Computed values

HfAuAl intermetallic (F-43m, No. 216) by PET-OMAD-S (machine-learned potential) -> v<sub>L</sub> (polycrystal) 4.466 km s⁻¹, isotropic aggregate V<sub>S</sub> 2.400 km s⁻¹, θ<sub>D</sub>^el 293.6 K